Calculated properties

Calculations on Al2Si2O7 (space group C2/m) with TM yield a unit cell volume of 214.9 Å³ and a number of formula units Z of 2.
With r2SCAN+rVV10, we obtain for C11H8AgN3O3S (space group P-1, triclinic) a unit cell volume of 564.3 Å³ and a number of atoms in the cell of 54.